Simulation summary

MnAl (#221), uniaxial strain ∥ [111]: -1.5% by PBEsol+SOC → density of states within about 0.2 eV of the Fermi level 1.044 states/eV per atom, largest spin moment on one atom 1.839 μB, largest orbital moment on one atom, in size 0.035 μB; vs measured: unstrained MnAl (τ, P4/mmm): ordered moment 1.94 μB (for Mn)
AuAgSn (P4/nmm) by r2SCAN+SOC → density of states within about 0.2 eV of the Fermi level 0.325 states/eV per atom
Pd5Zn2Cu (I4/mmm) by DFT-r2SCAN (remark: doubtful) → density of states within about 0.2 eV of the Fermi level 0.308 states/eV per atom
Ti3MoSi2 (Fmm2) by DFT-PBEsol → density of states within about 0.2 eV of the Fermi level 0.761 states/eV per atom, shear modulus (Hill average) 116.2 GPa, Young's modulus (Hill average) 285.2 GPa, Drude plasma energy (mean over directions) 3.426 eV, resistivity times mean free path, ρλ (mean over directions) 13.13 10⁻¹⁶ Ω m², Poisson's ratio (Hill average) 0.228
VPtB (Cmcm), (001) surface, 7.3 Å film by DFT-HSE06 → density of states within about 0.2 eV of the Fermi level 0.390 states/eV per atom
Sr2PdZn (#160) by DFT-r2SCAN → density of states within about 0.2 eV of the Fermi level 0.574 states/eV per atom, mean Fermi velocity 5.355 10⁵ m/s
Mg4Pt3In (#123) by AM05 → density of states within about 0.2 eV of the Fermi level 0.316 states/eV per atom
Pt5Pd2Zn (#139), -2.4% (100) biaxial strain by DFT-PBEsol → density of states within about 0.2 eV of the Fermi level 0.973 states/eV per atom, energy relative to the unstrained cell 14.61 meV/atom, mean in-plane stress, positive in tension -7.012 GPa
PtCu3Al6 (#156), +1.2% (0001) biaxial strain by DFT-r2SCAN → density of states within about 0.2 eV of the Fermi level 0.263 states/eV per atom, energy relative to the unstrained cell 3.563 meV/atom, mean in-plane stress, positive in tension 3.159 GPa
HfIrGe (P-6m2) by rSCAN → density of states within about 0.2 eV of the Fermi level 0.612 states/eV per atom, mean Fermi velocity 4.362 10⁵ m/s
WIr4Al3 (P4/mmm), on the lattice of WCu4Al3 by r2SCAN+SOC → density of states within about 0.2 eV of the Fermi level 0.281 states/eV per atom
1T-NbTe2, uniaxial strain ∥ [1-100]: -1% by DFT (LDA) → density of states within about 0.2 eV of the Fermi level 0.684 states/eV per atom, mean Fermi velocity 4.299 10⁵ m/s
SrCaPdGa (Amm2) by AM05 → density of states within about 0.2 eV of the Fermi level 0.617 states/eV per atom, mean Fermi velocity 4.442 10⁵ m/s
HfZr3Ni2Ge2Si2 (#8) by OFR2 → density of states within about 0.2 eV of the Fermi level 0.573 states/eV per atom
Ba5Ca, (10-10) film, about 13 Å thick ({11-20} on the underlying hexagonal axes), with La for the outermost Ba by SOGGA → density of states within about 0.2 eV of the Fermi level 1.884 states/eV per atom
FeCo2B4 (#71) by HISS → density of states within about 0.2 eV of the Fermi level 0.132 states/eV per atom, spin polarisation near the Fermi level 5.55 %, largest spin moment on one atom 2.873 μB
Ti (#223) by PBEsol+SOC → density of states within about 0.2 eV of the Fermi level 2.403 states/eV per atom, largest spin moment on one atom 0.410 μB, largest orbital moment on one atom, in size 0.006 μB
NbWSiC3 (#156), -0.8% (10-10) biaxial strain by DFT (LDA) → density of states within about 0.2 eV of the Fermi level 0.440 states/eV per atom, energy relative to the unstrained cell 2.206 meV/atom, mean in-plane stress, positive in tension -3.674 GPa
Pt2Te (#194), (0001) surface plane, 8.7 Å thick film by mBEEF → density of states within about 0.2 eV of the Fermi level 0.465 states/eV per atom
TiNbRu3Ga (#38) by DFT-PBEsol → density of states within about 0.2 eV of the Fermi level 0.203 states/eV per atom
Pt2Zr2O (P4/mmm) by DFT-PBEsol → density of states within about 0.2 eV of the Fermi level 0.686 states/eV per atom, shear modulus (Hill average) 57.31 GPa, Young's modulus (Hill average) 156.9 GPa, elastic constant C11 331.7 GPa, elastic constant C12 139.2 GPa, elastic constant C13 132.5 GPa
CaAuGaAl2 (#107) by WC → density of states within about 0.2 eV of the Fermi level 0.338 states/eV per atom
Co4AgAl5 (#123) by rev-vdW-DF2 → density of states within about 0.2 eV of the Fermi level 0.517 states/eV per atom, largest spin moment on one atom 0.001 μB
Ni5SbTe2 (#139), under an applied pressure of 2 GPa by rev-vdW-DF2 → density of states within about 0.2 eV of the Fermi level 0.709 states/eV per atom